Computed values

r2SCAN+rVV10 gives monoclinic C₆H₅N₂O₆Rb (#14) an E above hull of 477 meV atom⁻¹, a cohesive energy (E_coh) of 4.75 eV/atom and a volumetric mass density of 2.25 g cm⁻³.
r2SCAN+rVV10 gives monoclinic Cs₃BiF (#14) an E above hull of 61 meV atom⁻¹, a cohesive energy (E_coh) of 2.60 eV/atom, a volumetric mass density of 5.01 g cm⁻³ and an energy of formation including the spin-orbit interaction of -1.443 eV/atom.
In experiments on MoCl3 (C2/m), the density is 3.74 g/cm³ (α). r2SCAN+U+rVV10 gives alpha-MoCl3 (C2/m) an E above hull of 0.0 meV atom⁻¹ and a volumetric mass density of 3.45 g cm⁻³.
r2SCAN+U+rVV10 predicts that rhombohedral MgMn₃Br₈ (#166) has an E above hull of 0.0 meV atom⁻¹ and a volumetric mass density of 4.27 g cm⁻³.
r2SCAN gives tetragonal Ce₂CdZnAs₂O₂ (#115) an E above hull of 18 meV atom⁻¹, a cohesive energy (E_coh) of 4.71 eV/atom and a volumetric mass density of 6.82 g cm⁻³.
r2SCAN predicts that monoclinic La₆Pd₂PtN (#14) has an E above hull of 59 meV atom⁻¹, a cohesive energy (E_coh) of 5.10 eV/atom, a volumetric mass density of 7.55 g cm⁻³ and an energy of formation including the spin-orbit interaction of -0.865 eV/atom.
r2SCAN+rVV10 predicts that C9H12O4 (P-1) has an E above hull of 150 meV atom⁻¹, a cohesive energy (E_coh) of 4.77 eV/atom and a volumetric mass density of 1.42 g cm⁻³.
r2SCAN+U predicts that trigonal Ba₂Mn₂AlF₁₁ (#145) has an E above hull of 33 meV atom⁻¹ and a volumetric mass density of 4.54 g cm⁻³.
r2SCAN gives hexagonal BaSn₃O₄ (#190) an E above hull of 33 meV atom⁻¹, a cohesive energy (E_coh) of 4.75 eV/atom, a volumetric mass density of 5.93 g cm⁻³ and an energy of formation including the spin-orbit interaction of -1.849 eV/atom.
r2SCAN+U gives monoclinic CaWF₅ (#14) an E above hull of 56 meV atom⁻¹ and a volumetric mass density of 4.89 g cm⁻³.
r2SCAN+rVV10 gives monoclinic Tl₃SbBr₆ (#14) an E above hull of 19 meV atom⁻¹, a cohesive energy (E_coh) of 2.71 eV/atom, a volumetric mass density of 5.89 g cm⁻³ and an energy of formation including the spin-orbit interaction of -0.781 eV/atom.
r2SCAN+rVV10 gives monoclinic ZrOSCl₆ (#14) an E above hull of 14 meV atom⁻¹, a cohesive energy (E_coh) of 3.71 eV/atom and a volumetric mass density of 2.34 g cm⁻³.